Calculated properties

AlGaN2 (R3m) (1 + 1 superlattice) was studied in PET-MAD-S 1.6 (machine-learned potential), where its bulk modulus B equals 196 GPa.
NASICON-type MgTi<sub>4</sub>(PO<sub>4</sub>)<sub>6</sub> was studied in DFT (r2SCAN), where its bulk modulus B equals 113 GPa.
Within DFT (r2SCAN), Cu3SbSe4 (I-42m) is found to have a bulk modulus B of 65 GPa.
tetragonal Pd<sub>3</sub>PtS<sub>4</sub> (P4<sub>2</sub>/m, No. 84) was studied in DFT (r2SCAN), where its bulk modulus B equals 133 GPa.
Within PET-OMat-S (machine-learned potential), tetragonal V<sub>5</sub>MoSi<sub>2</sub> (P-4m2, No. 115) is found to have a bulk modulus B of 183 GPa.
orthorhombic ZnCoO<sub>2</sub> (Pna2<sub>1</sub>, No. 33) was studied in r2SCAN+U, where its bulk modulus B equals 148 GPa.
orthorhombic ZnScInS<sub>4</sub> (Imma, No. 74) was studied in DFT (r2SCAN), where its bulk modulus B equals 80 GPa.
hexagonal Ru<sub>5</sub>Ir (P-62m, No. 189) was studied in DFT (r2SCAN), where its bulk modulus B equals 348 GPa.
Within DFT-PBEsol, Mg4Ag5Zn (P4/mmm) is found to have a bulk modulus B of 79 GPa.
cubic K<sub>2</sub>Sn<sub>2</sub>S<sub>3</sub> (I2<sub>1</sub>3, No. 199) was studied in r2SCAN+rVV10, where its bulk modulus B equals 14 GPa.
Within r2SCAN+rVV10, orthorhombic LiAl<sub>2</sub>O<sub>2</sub>N (Cmc2<sub>1</sub>, No. 36) is found to have a bulk modulus B of 132 GPa.
Within DFT (r2SCAN), Ni3Ga (I4/mmm) is found to have a bulk modulus B of 204 GPa.
Within DFT (r2SCAN), BaGe7P12 (R-3) is found to have a bulk modulus B of 46 GPa.
tetragonal V<sub>5</sub>W<sub>11</sub> (P4/mmm, No. 123) was studied in DFT (r2SCAN), where its bulk modulus B equals 284 GPa.
Within DFT (r2SCAN), monoclinic CaLa<sub>2</sub>Ni<sub>4</sub>Al<sub>2</sub> (C2/m, No. 12) is found to have a bulk modulus B of 77 GPa.
Within DFT (r2SCAN), monoclinic Y<sub>2</sub>Co<sub>2</sub>Si<sub>2</sub>C (C2/m, No. 12) is found to have a bulk modulus B of 127 GPa.
Within DFT-PBEsol, orthorhombic La<sub>2</sub>Pt<sub>2</sub>Mg (Immm, No. 71) is found to have a bulk modulus B of 88 GPa.
TbMoO4Cl (C2/m) was studied in r2SCAN+rVV10, where its bulk modulus B equals 82 GPa.
Within DFT (r2SCAN), orthorhombic SrMgAgGa<sub>2</sub> (Imm2, No. 44) is found to have a bulk modulus B of 53 GPa.
Within r2SCAN+U, tetragonal MgMn(SeO<sub>4</sub>)<sub>2</sub> (I-4m2, No. 119) is found to have a bulk modulus B of 94 GPa.
Within DFT (r2SCAN), tetragonal La<sub>2</sub>PtCu<sub>3</sub>Al<sub>4</sub> (P-4m2, No. 115) is found to have a bulk modulus B of 94 GPa.
Within DFT (r2SCAN), monoclinic Y<sub>6</sub>PtSe<sub>5</sub> (C2/m, No. 12) is found to have a bulk modulus B of 66 GPa.
Within DFT (r2SCAN), tetragonal RbV<sub>2</sub>S<sub>2</sub>O (P4/mmm, No. 123) is found to have a bulk modulus B of 60 GPa.
Zn2Be11S12 (C2/c) was studied in DFT (r2SCAN), where its bulk modulus B equals 86 GPa.
Within MACE-MPA-0 (machine-learned potential), orthorhombic Pd<sub>6</sub>AuAl<sub>2</sub> (Fmmm, No. 69) is found to have a bulk modulus B of 147 GPa.
Within DFT (r2SCAN), Na2Pr4O2Cl9 (P21/m) is found to have a bulk modulus B of 35 GPa.
Eu2H3Cl (P-3m1) was studied in DFT (r2SCAN), where its bulk modulus B equals 44 GPa.
tetragonal Ta<sub>8</sub>Ru<sub>3</sub>Cd (P4/mmm, No. 123) was studied in MACE-MPA-0 (machine-learned potential), where its bulk modulus B equals 208 GPa.
triclinic C<sub>28</sub>H<sub>34</sub>N<sub>4</sub>O<sub>2</sub> (P-1, No. 2) was studied in r2SCAN+rVV10, where its bulk modulus B equals 16 GPa.
trigonal ordered Mg<sub>0.125</sub>Cd<sub>0.25</sub>Zn<sub>0.625</sub>Se (P3m1, No. 156) was studied in PET-OMat-S+D3(BJ) (machine-learned potential), where its bulk modulus B equals 56 GPa.
rhombohedral Cu<sub>3</sub>Cr<sub>4</sub>S<sub>8</sub> (R3m, No. 160) was studied in DFT (r2SCAN), where its bulk modulus B equals 86 GPa.
Within r2SCAN+rVV10, orthorhombic MnTa<sub>2</sub>NbS<sub>8</sub> (Pmm2, No. 25) is found to have a bulk modulus B of 50 GPa.